Within r²SCAN+rVV10 with independent particles and HSE06's gap, Cd2P2Se6 (R-3) is found to have an ion-clamped dielectric constant within the independent-particle approximation (IPA) of 7.31, a polarization anisotropy of the absorption onset of 0.37 eV, a maximum theoretical power conversion efficiency (PCE) of a solar absorber layer 500 nm thick of 7.0 % and an absorption coefficient at 589 nm of 0.00 per μm.